DFT results

Q: What does r²SCAN give for monoclinic Pt<sub>6</sub>Bi<sub>2</sub>P (No. 12)?
A: The electron occupation of the 5d subshell per platinum atom is 9.0, the occupied Pt 5d band center relative to the Fermi level is -3.42 eV, the electron occupation of the 6s subshell per bismuth atom is 1.9, the occupied Bi 6s band center relative to the Fermi level is -10.77 eV, the electron occupation of the 6p subshell per bismuth atom is 2.8 and the occupied Bi 6p band center relative to the Fermi level is -4.48 eV.